Simulation summary

GaInSSe2 [Cc] by r²SCAN → mass density 4.056 g/cc, mean nearest-neighbour (NN) spacing 2.351 Å, unit-cell parameter a 10.34 Å, b-axis length 10.17 Å, length of lattice vector c 7.520 Å, interaxial angle β in the conventional cell 129.1 °
La-Mg-Zn compound LaMg11Zn [C2/m] by r²SCAN → modulus of elasticity in shear 32.0 GPa, Young's modulus E 76.8 GPa, Poisson's ratio ν 0.20, mass density 2.60 g/cc, bulk modulus under hydrostatic loading 42.4 GPa, universal anisotropy factor A_U 0.17
TiNbGe2Sb2 [P4mm] by r²SCAN → modulus of elasticity in shear 89.5 GPa, Young's modulus E 215 GPa, Poisson's ratio ν 0.20, mass density 7.73 g/cc, bulk modulus under hydrostatic loading 119 GPa, universal anisotropy factor A_U 0.13
GeOF2 [Pnna] by r²SCAN+rVV10 → K/G 0.98, longitudinal sound velocity 2.41 km/s, transverse sound velocity 1.59 km/s, mean sound velocity v_m 1.74 km/s, Debye characteristic temperature 213 K, κ_L,min 0.53 W/mK
Al2As4In3Sb [Imm2], (010) face, film 8.5 angstroms in thickness by GGA-PBEsol → surface EA 4.08 eV
O4Se2SrV2 [P-1] by r²SCAN (remark: the magnetic order is undecided) → largest atom-resolved magnetic moment 1.19 μ_B, magnetization 0.22 T, unsigned degree of spin polarisation at E_F 97 %, energy of the lowest non-ferromagnetic order relative to the ferromagnetic state 0.0 meV per magnetic atom
Na4GeO4 [P-1], Sb on Ge's site by r²SCAN with HSE06 band edges → E(+1/0) - E_VBM 3.18 eV, E_CBM - E(+1/0) 1.48 eV, E(0/-1) - E_VBM 3.40 eV, E_CBM - E(0/-1) 1.26 eV
Y2AgGe2 [C2/m] by r²SCAN → Y 4d PDOS at E_F (states/eV/Y atom) 0.72, Ag 4d PDOS at E_F (states/eV/Ag atom) 0.064, Ge 4s PDOS at E_F (states/eV/Ge atom) 0.021, Ge 4p PDOS at E_F (states/eV/Ge atom) 0.20
Sc4ZrN4 (scandium zirconium nitride) [I4/m] by r²SCAN → average on-site force constant of Sc 214 N/m, average on-site force constant of Zr 215 N/m, average on-site force constant of N 181 N/m
Na2MnSnI6 (sodium manganese tin iodide) [R3] by r²SCAN+U+rVV10 → magnetic moment 0.00 μ_B/atom
Sc-Ir-Co-Ga compound Sc2IrCoGa4 [Amm2], ε_biax = -1% in the (001) plane by GGA-PBEsol → N(E) within ~0.2 eV of E_F 0.703 states/eV per atom, strain energy 2.415 meV/atom, mean biaxial stress (tension positive) -2.225 GPa
C11H16N4O5 [P21] by r²SCAN+rVV10 → VB1–VB2 splitting 0.00 eV
C2SiTi4 [Cmcm] by r²SCAN → mass density 4.55 g/cc, ΔE vs. competing phases 47 meV/atom, crystal binding energy relative to isolated atoms 6.40 eV atom⁻¹, electronic density of states at the Fermi level N(E_F) 0.43 per eV per atom
SbTe2Se6 [P-31m] by r²SCAN+rVV10 → magnetic moment 0.00 μ_B/atom
As2InO8Tl3 [C2/m] by r²SCAN shifted to the HSE06 gap → real part of the refractive index for E ∥ b at 589 nm 2.11, refractive index at 589 nm at 17° to the c axis 2.12, 589 nm refractive index along an indicatrix axis inclined at 17° to a 2.21
KYO2 [R-3m] by r²SCAN → ab-plane effective electron mass 0.71 m_0, effective electron mass in the c direction 0.69 m_0
Al3F2KMg2O10Si2 [C2], temperature: 300, grain: 20 by Boltzmann equation in r²SCAN → orientation-averaged phonon thermal conductivity at 300 K from r²SCAN Boltzmann transport calculations 5.54 W/mK, smallest principal value of the lattice thermal conductivity tensor at 300 K from the Boltzmann transport equation with r²SCAN 1.15 W/mK, r2SCAN Boltzmann-transport lattice thermal conductivity anisotropy (highest/lowest direction) at 300 K 6.88, average phonon linewidth-to-frequency ratio at 300 K from the Boltzmann transport equation with r2SCAN 1.50 %, ratio of coherence conductivity κ_c to total lattice thermal conductivity κ_L at 300 K (BTE with the r2SCAN functional) 8.11 %, isotropically averaged lattice contribution to the thermal conductivity for a crystallite size of 20 nm at 300 K (DFT, r2SCAN) 2.95 W/mK
Zr-Mn-Fe compound Zr2Mn3Fe [Ama2] by r²SCAN → Zr 4d PDOS at E_F (states/eV/Zr atom) 0.82, Mn 3d PDOS at E_F (states/eV/Mn atom) 0.64, Fe 3d PDOS at E_F (states/eV/Fe atom) 0.74
CaCuSSe2Y [Cmcm] by r²SCAN+SOC → relaxation-time-normalized electrical conductivity of the undoped crystal at 600 K 1.4e-05 ×10¹⁸ per Ω m s, relaxation-time-normalized electrical conductivity of the undoped crystal at 900 K 0.0020 ×10¹⁸ per Ω m s
Na2SrBe2F8 (sodium strontium beryllium fluoride) [R-3m] by r²SCAN → energy above the ground-state hull 16 meV/atom, crystal binding energy relative to isolated atoms 4.98 eV atom⁻¹, mass density 3.41 g/cc
ZrMnNiSi2 (zirconium manganese nickel silicide) [I-4m2] by r²SCAN → free-carrier plasma energy without interband screening 1.95 eV, lowest bulk plasmon energy 18.47 eV, opaque-surface solar absorptance α_sol 46 %, light transmittance τ_v of a 10 nm layer 26 %, average imaginary part of the interband relative permittivity (800–2500 nm) 38
P63mc AlN(11-20) on F-43m AlP(110) by r²SCAN+rVV10 with HSE06 band edges → valence band offset ΔE_v (positive if lower in the substrate) -1.73 eV, conduction band offset ΔE_c (positive if lower in the substrate) 1.65 eV
Sc3Mg2Rh [Cmmm] by r²SCAN → average volume per atom 20.8 Å³ per atom
Bi2CoAlO6 (bismuth cobalt aluminum oxide) [R3] by r²SCAN+U → elastic tensor component C15 -5.3 GPa